Calculated properties

LiMoO₂ (F-43m)
functional: r2SCAN
aa component of the lattice thermal conductivity tensor at 300 K (BTE with r2SCAN force constants): 12.73 W m⁻¹ K⁻¹
b-axis lattice thermal conductivity at 300 K from the Boltzmann transport equation with r2SCAN: 12.73 W m⁻¹ K⁻¹
c-axis phonon thermal conductivity κph at T = 300 K (Boltzmann transport equation, r²SCAN meta-GGA): 12.73 W m⁻¹ K⁻¹
phonon mean-free-path at a normalised accumulated thermal conductivity of 0.5 at 300 K (Peierls–Boltzmann equation, r²SCAN): 68.7 nm
lattice contribution to the thermal conductivity at 300 K (directional average, single isotope per element, r2SCAN + BTE): 13.06 W m⁻¹ K⁻¹
four-phonon contribution to the total scattering rate of heat-carrying phonons at 300 K (BTE, r2SCAN): 3.8 %

BaDy2O4 (Pnma)
functional: r2SCAN
aa component of the lattice thermal conductivity tensor at 300 K (BTE with r2SCAN force constants): 4.33 W m⁻¹ K⁻¹
b-axis lattice thermal conductivity at 300 K from the Boltzmann transport equation with r2SCAN: 9.18 W m⁻¹ K⁻¹
c-axis phonon thermal conductivity κph at T = 300 K (Boltzmann transport equation, r²SCAN meta-GGA): 3.87 W m⁻¹ K⁻¹
phonon mean-free-path at a normalised accumulated thermal conductivity of 0.5 at 300 K (Peierls–Boltzmann equation, r²SCAN): 34.9 nm
lattice contribution to the thermal conductivity at 300 K (directional average, single isotope per element, r2SCAN + BTE): 5.82 W m⁻¹ K⁻¹
four-phonon contribution to the total scattering rate of heat-carrying phonons at 300 K (BTE, r2SCAN): 5.3 %